formula & space group & functional & remark & result \\
\hline
Al$_{5}$Pt$_{3}$CoRu & Amm2 & DFT (PBE) & another spin order may be lower & net magnetic moment 0.55 μB/formula unit \\
MgMnRh$_2$ & R$\bar{3}$m & DFT (PBEsol) & - & magnetic moment 0.00 μB per formula unit \\
BaW2O4(AsO4)2 & P21/c & DFT (r2SCAN) & - & net magnetic moment 0.00 μB per formula unit \\
V$_2$CoRu & P4/mmm & r2SCAN+rVV10 & another spin order may be lower & total spin moment per formula unit 2.69 μB \\
CsGdHgTe$_3$ & Cmcm & r2SCAN+rVV10 & - & total magnetic moment 0.00 μB/formula unit \\
ZrSn$_2$O$_4$ & C2/m & r2SCAN+rVV10 & - & total spin moment 0.00 μB per formula unit \\
NpNi2BN & Cmcm & DFT (r2SCAN) & the magnetic order is undecided & net magnetic moment 3.6 μB/formula unit \\
RaRhF$_6$ & R$\bar{3}$m & DFT (PBEsol) & - & net moment 1.00 μB per formula unit \\